Sr5LaAg6 (Immm)
functional: DFT-r2SCAN
energy above hull: 48 meV/atom
cohesive energy: 2.75 eV/atom
states at Fermi level: 0.77 per eV per atom
unenhanced Sommerfeld coefficient: 21.7 mJ/(mol K²)
density: 5.81 g/cm³

MgTiNi (P4/nmm)
functional: DFT-r2SCAN
energy above hull: 42 meV/atom
cohesive energy: 3.91 eV/atom
states at Fermi level: 0.86 per eV per atom
unenhanced Sommerfeld coefficient: 6.09 mJ/(mol K²)
density: 4.62 g/cm³

MgHfAgIn (P4mm)
functional: DFT-r2SCAN
energy above hull: 97 meV/atom
cohesive energy: 3.47 eV/atom
states at Fermi level: 0.50 per eV per atom
unenhanced Sommerfeld coefficient: 4.72 mJ/(mol K²)
density: 8.77 g/cm³
formation energy with spin-orbit coupling: -0.138 eV/atom

BaAu2In2 (C2/m)
functional: DFT-r2SCAN
energy above hull: 39 meV/atom
cohesive energy: 3.36 eV/atom
states at Fermi level: 0.51 per eV per atom
unenhanced Sommerfeld coefficient: 6.00 mJ/(mol K²)
density: 9.36 g/cm³
formation energy with spin-orbit coupling: -0.624 eV/atom

Sc5Mg2Pd2Au (P4/mbm)
functional: DFT-r2SCAN
energy above hull: 43 meV/atom
cohesive energy: 4.08 eV/atom
states at Fermi level: 0.57 per eV per atom
unenhanced Sommerfeld coefficient: 13.3 mJ/(mol K²)
density: 5.30 g/cm³
formation energy with spin-orbit coupling: -0.569 eV/atom

La2NiSe (Cmcm)
functional: r2SCAN+rVV10
energy above hull: 72 meV/atom
cohesive energy: 5.21 eV/atom
states at Fermi level: 0.61 per eV per atom
unenhanced Sommerfeld coefficient: 5.72 mJ/(mol K²)
density: 6.68 g/cm³

Zr<sub>3</sub>CoAu (C2/m)
functional: DFT-r2SCAN
energy above hull: 132 meV/atom
cohesive energy: 5.31 eV/atom
states at Fermi level: 0.97 per eV per atom
unenhanced Sommerfeld coefficient: 11.45 mJ/(mol K²)
density: 8.88 g/cm³
formation energy with spin-orbit coupling: -0.283 eV/atom

BiAlS<sub>2</sub> (P3m1)
functional: r2SCAN+rVV10
energy above hull: 34 meV/atom
cohesive energy: 3.98 eV/atom
states at Fermi level: 0.12 per eV per atom
unenhanced Sommerfeld coefficient: 1.12 mJ/(mol K²)
density: 5.86 g/cm³
formation energy with spin-orbit coupling: -0.855 eV/atom

Hf<sub>2</sub>SnB (P6<sub>3</sub>/mmc)
functional: DFT-r2SCAN
energy above hull: 72 meV/atom
cohesive energy: 6.18 eV/atom
states at Fermi level: 0.25 per eV per atom
unenhanced Sommerfeld coefficient: 2.36 mJ/(mol K²)
density: 10.84 g/cm³
formation energy with spin-orbit coupling: -0.639 eV/atom

Sc<sub>3</sub>NiGa<sub>3</sub>Si<sub>2</sub> (P-62m)
functional: DFT-r2SCAN
energy above hull: 33 meV/atom
cohesive energy: 4.55 eV/atom
states at Fermi level: 0.39 per eV per atom
unenhanced Sommerfeld coefficient: 8.37 mJ/(mol K²)
density: 5.23 g/cm³

Tm<sub>4</sub>Ir<sub>7</sub>Ge<sub>6</sub> (Im-3m)
functional: DFT-r2SCAN
remark: 4f levels left out
energy above hull: 0.0 meV/atom
states at Fermi level: 0.29 per eV per atom
unenhanced Sommerfeld coefficient: 11.7 mJ/(mol K²)
density: 14.33 g/cm³
formation energy with spin-orbit coupling: -0.978 eV/atom

Y4As2TeSe (P2/m)
functional: r2SCAN+rVV10
energy above hull: 23 meV/atom
cohesive energy: 5.46 eV/atom
states at Fermi level: 0.37 per eV per atom
unenhanced Sommerfeld coefficient: 6.96 mJ/(mol K²)
density: 5.81 g/cm³
formation energy with spin-orbit coupling: -1.872 eV/atom

Sr<sub>10</sub>In<sub>2</sub>N<sub>3</sub> (C2/m)
functional: r2SCAN+rVV10
energy above hull: 44 meV/atom
cohesive energy: 3.18 eV/atom
states at Fermi level: 0.06 per eV per atom
unenhanced Sommerfeld coefficient: 2.2 mJ/(mol K²)
density: 4.14 g/cm³

Nb<sub>5</sub>VSn<sub>2</sub> (P-4m2)
functional: DFT-r2SCAN
energy above hull: 17 meV/atom
cohesive energy: 5.62 eV/atom
states at Fermi level: 0.97 per eV per atom
unenhanced Sommerfeld coefficient: 18.24 mJ/(mol K²)
density: 8.56 g/cm³
formation energy with spin-orbit coupling: -0.197 eV/atom

Y<sub>8</sub>P<sub>4</sub>Se<sub>3</sub> (C2/m)
functional: DFT-r2SCAN
energy above hull: 41 meV/atom
cohesive energy: 5.46 eV/atom
states at Fermi level: 0.43 per eV per atom
unenhanced Sommerfeld coefficient: 15.3 mJ/(mol K²)
density: 4.85 g/cm³

HfTi<sub>2</sub>AuC (P4/mmm)
functional: DFT-r2SCAN
energy above hull: 33 meV/atom
cohesive energy: 6.06 eV/atom
states at Fermi level: 0.37 per eV per atom
unenhanced Sommerfeld coefficient: 4.30 mJ/(mol K²)
density: 10.36 g/cm³
formation energy with spin-orbit coupling: -0.726 eV/atom

CrPd<sub>3</sub>Au (C2/c)
functional: DFT-r2SCAN
energy above hull: 15 meV/atom
cohesive energy: 3.99 eV/atom
states at Fermi level: 0.91 per eV per atom
unenhanced Sommerfeld coefficient: 10.70 mJ/(mol K²)
density: 12.3 g/cm³
formation energy with spin-orbit coupling: -0.153 eV/atom

C<sub>26</sub>H<sub>18</sub>Mn<sub>4</sub>N<sub>20</sub>O<sub>10</sub> (P-1)
functional: r2SCAN+rVV10
energy above hull: 299 meV/atom
cohesive energy: 5.11 eV/atom
states at Fermi level: 0.12 per eV per atom
unenhanced Sommerfeld coefficient: 22.6 mJ/(mol K²)
density: 2.06 g/cm³

CaMg4Ag2 (Cmmm)
functional: DFT-r2SCAN
energy above hull: 53 meV/atom
cohesive energy: 2.23 eV/atom
states at Fermi level: 0.44 per eV per atom
unenhanced Sommerfeld coefficient: 7.21 mJ/(mol K²)
density: 3.62 g/cm³

CaNi<sub>2</sub>Al<sub>10</sub> (Cmcm)
functional: DFT-r2SCAN
energy above hull: 32 meV/atom
cohesive energy: 3.95 eV/atom
states at Fermi level: 0.40 per eV per atom
unenhanced Sommerfeld coefficient: 12.2 mJ/(mol K²)
density: 3.48 g/cm³

Zn<sub>6</sub>Ga<sub>8</sub>Sn (R-3)
functional: DFT-r2SCAN
energy above hull: 107 meV/atom
cohesive energy: 2.21 eV/atom
states at Fermi level: 0.29 per eV per atom
unenhanced Sommerfeld coefficient: 10.3 mJ/(mol K²)
density: 6.71 g/cm³
formation energy with spin-orbit coupling: 0.108 eV/atom

La<sub>3</sub>Ag<sub>2</sub>In<sub>9</sub> (Immm)
functional: DFT-r2SCAN
energy above hull: 15 meV/atom
cohesive energy: 3.29 eV/atom
states at Fermi level: 0.47 per eV per atom
unenhanced Sommerfeld coefficient: 15.5 mJ/(mol K²)
density: 7.67 g/cm³

Na<sub>2</sub>CuMnS<sub>4</sub> (C2)
functional: DFT-r2SCAN
energy above hull: 116 meV/atom
cohesive energy: 3.43 eV/atom
states at Fermi level: 0.11 per eV per atom
unenhanced Sommerfeld coefficient: 2.08 mJ/(mol K²)
density: 2.88 g/cm³

ZrPt<sub>3</sub>Al<sub>2</sub> (P6<sub>3</sub>/mmc)
functional: DFT-r2SCAN
energy above hull: 18 meV/atom
cohesive energy: 6.16 eV/atom
states at Fermi level: 0.35 per eV per atom
unenhanced Sommerfeld coefficient: 4.92 mJ/(mol K²)
density: 12.52 g/cm³
formation energy with spin-orbit coupling: -1.158 eV/atom